Computed values

At the hybrid DFT (HSE06) level, CuAgZnSiSTe3 (space group P1) (+0.8% biaxial strain in the (001) plane) shows a lowest optical-branch frequency at the BZ center (negative for an imaginary mode) of 47.71 cm⁻¹.

According to optB88-vdW, CaSrSb (space group I4/mmm) has a lowest optical-branch frequency at the BZ center (negative for an imaginary mode) of 68.58 cm⁻¹.

According to PET-OMAD-S (machine-learned potential), Cd3MgSTe3 (space group R3m) has a lowest optical-branch frequency at the BZ center (negative for an imaginary mode) of 22.01 cm⁻¹, a directionally averaged lattice thermal conductivity κL at room temperature of 3.348 W m⁻¹ K⁻¹, a lattice contribution to the thermal conductivity normal to the c axis at room temperature of 3.754 W m⁻¹ K⁻¹, a phonon thermal conductivity along the c-axis at room temperature of 2.537 W m⁻¹ K⁻¹ and an isotopically pure lattice thermal conductivity κ_pure at room temperature, averaged over x, y and z of 3.395 W m⁻¹ K⁻¹.

According to PET-OMat-S (machine-learned potential), Nb5Hf (space group C2/m) (uniaxially strained by -1.5% along [100], zero transverse strain) has a lowest optical-branch frequency at the BZ center (negative for an imaginary mode) of 95.30 cm⁻¹.

According to MACE-MPA-0 (machine-learned potential), Nb2Ni (space group I4/mcm) (+0.8% biaxial strain in the (100) plane) has a lowest optical-branch frequency at the BZ center (negative for an imaginary mode) of 105.6 cm⁻¹.

At the DFT (r2SCAN) level, AuAsO2 (space group P21/m) (+1.6% biaxial strain in the (001) plane) (remark: doubtful: this method may have relaxed the cell to another structure than the given one) shows a lowest optical-branch frequency at the BZ center (negative for an imaginary mode) of 65.58 cm⁻¹ and a direction-averaged optical dielectric constant of 6.199.

At the DFT (PBEsol) level, BaZrPt (space group P4/nmm) shows a lowest optical-branch frequency at the BZ center (negative for an imaginary mode) of 52.11 cm⁻¹, a phonon-induced electrical resistivity parallel to the basal plane at room temperature of 28.75 μΩ·cm, a phonon resistivity ρph parallel to c at room temperature of 46.38 μΩ·cm, an electron-phonon interaction constant lambda of 0.397 and an electron mean free path at room temperature of 4.774 nm.

According to PET-OMat-S (machine-learned potential), ordered Na2.5Li0.5Sb0.5As0.5 (space group R3m) has a lowest optical-branch frequency at the BZ center (negative for an imaginary mode) of 45.11 cm⁻¹.

At the DFT (PBEsol) level, Au2ZnSiS2Se2 (space group C2) shows a lowest optical-branch frequency at the BZ center (negative for an imaginary mode) of 40.23 cm⁻¹.

At the PET-MAD-S 1.6+D3(BJ) (machine-learned potential) level, Cs2RbInF4 (space group P2/m) shows a lowest optical-branch frequency at the BZ center (negative for an imaginary mode) of -102.6 cm⁻¹.

At the DFT (PBEsol) level, ordered AgBr0.2I0.8 (space group I4/mmm) shows a lowest optical-branch frequency at the BZ center (negative for an imaginary mode) of 17.04 cm⁻¹, a direction-averaged optical dielectric constant of 7.907 and a zero-frequency electronic refractive index (directional average) of 2.812.

According to DFT (r2SCAN), L12 MnPt3 (space group Pm-3m) has a lowest optical-branch frequency at the BZ center (negative for an imaginary mode) of 118.8 cm⁻¹.

At the rVV10 level, TaSn2S2Se4 (space group P3m1) shows a lowest optical-branch frequency at the BZ center (negative for an imaginary mode) of 18.84 cm⁻¹.

At the MACE-MPA-0 (machine-learned potential) level, Sc3Pt2Al (space group Immm) (biaxially strained by -3% in the (001) plane) shows a lowest optical-branch frequency at the BZ center (negative for an imaginary mode) of 58.87 cm⁻¹.

At the DFT (r2SCAN) level, MgCd5Se6 (space group P3m1) shows a lowest optical-branch frequency at the BZ center (negative for an imaginary mode) of 22.10 cm⁻¹, a directionally averaged lattice thermal conductivity κL at room temperature of 5.808 W m⁻¹ K⁻¹, a lattice contribution to the thermal conductivity normal to the c axis at room temperature of 6.439 W m⁻¹ K⁻¹ and an isotopically pure lattice thermal conductivity κ_pure at room temperature, averaged over x, y and z of 5.949 W m⁻¹ K⁻¹.

According to DFT (PBEsol), Ti2ZnAl3 (space group P63/mmc) has a lowest optical-branch frequency at the BZ center (negative for an imaginary mode) of 86.45 cm⁻¹, a phonon-induced electrical resistivity parallel to the basal plane at room temperature of 48.63 μΩ·cm, a phonon resistivity ρph parallel to c at room temperature of 31.77 μΩ·cm, an electron-phonon interaction constant lambda of 0.213 and an electron mean free path at room temperature of 5.798 nm.

At the SevenNet-l3i5 (machine-learned potential) level, lonsdaleite germanium (biaxially strained by +1.2% in the (11-20) plane) shows a lowest optical-branch frequency at the BZ center (negative for an imaginary mode) of 65.60 cm⁻¹.

At the DFT (PBEsol) level, Ag2CdSiSe2Te2 (space group C2) shows a lowest optical-branch frequency at the BZ center (negative for an imaginary mode) of 27.39 cm⁻¹.

According to DFT (r2SCAN), Cd2HgZn2S5 (space group R3m) has a lowest optical-branch frequency at the BZ center (negative for an imaginary mode) of 23.63 cm⁻¹.

At the DFT (PBEsol) level, nickel monosilicide (NiSi) (space group P2_13) (same cell size and shape as NiGe) shows a lowest optical-branch frequency at the BZ center (negative for an imaginary mode) of 81.14 cm⁻¹.

At the SevenNet-l3i5 (machine-learned potential) level, Fe3Ni (space group P63/mmc) (remark: not the ground state) shows a lowest optical-branch frequency at the BZ center (negative for an imaginary mode) of 84.77 cm⁻¹.

At the hybrid DFT (HSE06) level, BaBi2Al2O7 (space group R32) (biaxially strained by -1.5% in the (0001) plane) shows a lowest optical-branch frequency at the BZ center (negative for an imaginary mode) of 37.31 cm⁻¹.

According to hybrid DFT (HSE06), BaIr2BP (space group I4mm) has a lowest optical-branch frequency at the BZ center (negative for an imaginary mode) of 79.08 cm⁻¹.

At the DFT (PBEsol) level, TiRhZn (space group P-3m1) shows a lowest optical-branch frequency at the BZ center (negative for an imaginary mode) of 105.0 cm⁻¹, a phonon-induced electrical resistivity parallel to the basal plane at room temperature of 39.55 μΩ·cm, a phonon resistivity ρph parallel to c at room temperature of 53.26 μΩ·cm, an electron-phonon interaction constant lambda of 0.388 and an electron mean free path at room temperature of 4.816 nm.